Computed values

| Crystal | Symmetry | System | Functional | Remark | Thermoelectric power (TEP) at 900 K with doping of 1e+18 per cubic centimetre [uV/K] | Thermoelectric power (TEP) at 900 K with doping of 1e+19 per cubic centimetre [uV/K] | Thermoelectric power (TEP) at 900 K with doping of 1e+20 per cubic centimetre [uV/K] | Thermoelectric power (TEP) at 900 K with doping of 1e+21 per cubic centimetre [uV/K] |
|---|---|---|---|---|---|---|---|---|
| Ba₃MoO₆ | R3̄, no. 148 | valence-band holes | HSE06 + SOC | The holes are so heavy that they may hop rather than move in bands, which the calculation assumes | 877 | 679 | 480 | 283 |
| Ca₄GeS₅ | I4, no. 79 | free carriers (electrons) | r2SCAN + SOC | - | -657 | -460 | -266 | -107 |